Ga3AlAg4O8 (R-3m) by SevenNet-l3i5 (machine-learned potential) -> unit cell volume (hexagonal axes) 587.9 Å³, number of formula units Z 3
Cu3RhCa2 (R-3m) by DFT (r2SCAN) -> conventional cell volume (hexagonal axes, 18 atoms) 302.6 Å³
Cu3NaSb2 (C2/m) by DFT (r2SCAN) -> unit cell volume 483.8 Å³, number of formula units Z 4
SrAgBi (P4/nmm) by PET-OMAD-S (machine-learned potential) -> unit cell volume (6 atoms) 172.4 Å³